Calculated properties

RbCrGe₂Cl₈ [P3̄, trigonal] was studied in r2SCAN+U+rVV10, where its unit-cell volume equals 305.2 Å³ and its number of formula units Z equals 1.

MgZn₄Sn [F4̄3m, cubic] was studied in r2SCAN, where its unit cell volume (24 atoms) equals 416.9 Å³.

EuCoZn₃ [Pm3̄m, cubic] was studied in PBEsol, where its unit cell volume equals 93.78 Å³ and its number of formula units Z equals 1.

Within PBEsol, L12 Pd₃Ag is found to have a unit cell volume (4 atoms) of 60.03 Å³.

Within GAM, FeVAs₂O₈F₂ [P1̄, triclinic] is found to have a volume of the unit cell of 183.7 Å³ and a number of atoms in the cell of 14.

ZnSb₂ [Pna2₁, orthorhombic] was studied in r2SCAN+rVV10, where its conventional cell volume (12 atoms) equals 367.7 Å³ and its volume per atom equals 30.64 Å³.

Co2Ti3Al3 [P4/mmm] was studied in PET-OMat-S (machine-learned potential), where its cell volume (Z = 1) equals 114.8 Å³.

Within r2SCAN, CoSbS [P2₁3, cubic] is found to have a volume of the unit cell (12 atoms) of 198.5 Å³ and a volume per atom of 16.54 Å³.

Within HSE06, NaPbTiBiO₆ [F4̄3m, cubic] is found to have a unit cell volume (Z = 4) of 512.8 Å³ and a volume per atom of 12.82 Å³.

Within r2SCAN, MgBeZnTe₃ [P3m1, trigonal] is found to have a cell volume V (6 atoms) of 169.3 Å³.

Within PBEsol, Cu₂CdSnS₄ [C2, monoclinic] is found to have a volume of the unit cell (16 atoms) of 332.0 Å³ and a volume per atom of 20.75 Å³.

Within r2SCAN+U, La₈Cu₇O₁₉ [C2/c, monoclinic] is found to have a unit cell volume (Z = 4) of 1778 Å³.

Within r2SCAN, Mn₂Fe₃Al₄ [I4/mmm, tetragonal] is found to have a unit cell volume of 238.5 Å³ and a number of atoms in the cell of 18.

ZrSnPt₃Se₁₀ [P3m1, trigonal] was studied in HSE06+D3(BJ), where its volume of the unit cell equals 316.8 Å³ and its number of atoms in the cell equals 15.

Hf3Cr3AsP2 [P-62m] was studied in HSE06, where its volume of the unit cell equals 130.4 Å³ and its number of atoms in the cell equals 9.

Sr₂AuGa₃Al₄ [P4̄m2, tetragonal] was studied in r2SCAN, where its volume of the conventional unit cell (10 atoms) equals 210.3 Å³.

Within GFN1-xTB (tight binding), zinc-blende SiSn is found to have a volume of the conventional unit cell (8 atoms) of 219.6 Å³.

Within HSE06+D3, SnSi35C36 [P3m1] is found to have a volume of the unit cell (Z = 1) of 733.7 Å³.

Within MACE-MPA-0 (machine-learned potential), Ta₂VNi [P4/mmm, tetragonal] is found to have a unit cell volume (Z = 1) of 60.35 Å³.

Within PBEsol, Cd3ZnTeSe3 [Cm] is found to have a unit cell volume of 445.3 Å³ and a number of atoms in the cell of 16.

TaNbCo₂Si₄ [P4̄m2, tetragonal] was studied in PBEsol, where its unit-cell volume equals 104.6 Å³ and its number of formula units Z equals 1.

tI16-B₂CO was studied in SevenNet-l3i5 (machine-learned potential), where its unit cell volume equals 99.41 Å³, its number of atoms in the cell equals 16 and its volume per atom equals 6.213 Å³.

Within rev-vdW-DF2, CaWON₂ [P3₂, trigonal] is found to have a unit cell volume (30 atoms) of 364.2 Å³.

Within LDA, NaCu₃S₂ [P3̄m1, trigonal] (remark: doubtful: it relaxed to a cell whose proportions differ from the given one's by over 8%) is found to have a unit cell volume (Z = 1) of 109.0 Å³ and a volume per atom of 18.16 Å³.

BaSr5TiRu3TaO18 [R3] was studied in r2SCAN, where its unit cell volume (hexagonal axes, 87 atoms) equals 1121 Å³.

SrCaAg₂O₄ [C2/m, monoclinic] was studied in PBEsol, where its unit cell volume (32 atoms) equals 455.8 Å³.

CePO₄ [I4₁/a, tetragonal] was studied in r2SCAN+U, where its conventional cell volume equals 291.1 Å³ and its number of atoms in the cell equals 24.

V₃Bi₂ [R3̄m, rhombohedral] was studied in LDA, where its conventional cell volume (hexagonal axes) equals 547.4 Å³ and its number of atoms in the cell equals 30.

Rb3KTl2F6 [C2/m] was studied in r2SCAN, where its volume of the conventional unit cell equals 516.0 Å³ and its number of formula units Z equals 2.

olivine-type Cd₂GeO₄ [Pnma, orthorhombic] was studied in rVV10, where its volume of the unit cell (28 atoms) equals 401.5 Å³ and its volume per atom equals 14.34 Å³.

BaSnS3 [R-3c] was studied in PET-OMat-S (machine-learned potential), where its unit cell volume (hexagonal axes) equals 782.2 Å³ and its number of formula units Z equals 6.

Zn5O2F6 [P4332] was studied in HSE06, where its conventional cell volume equals 658.8 Å³ and its number of atoms in the cell equals 52.